Calculated properties

| Compound | Space group | Case | Functional | Result |
|---|---|---|---|---|
| Sc2IrGa | P4/mmm | - | r2SCAN meta-GGA | field gradient Vzz (Sc) 0.16 ×10²¹ V/m²; field gradient's asymmetry (Sc) 0.00; quadrupole coupling size (Sc) 0.877 MHz; highest NQR line (Sc) 0.188 MHz; field gradient Vzz (Ga) 1.42 ×10²¹ V/m²; field gradient's asymmetry (Ga) 0.00 |
| triclinic C2F6O3 | P-1 | external pressure of 6 GPa | rVV10 | lowest optical phonon at the zone centre (negative if imaginary) 63.55 cm⁻¹ |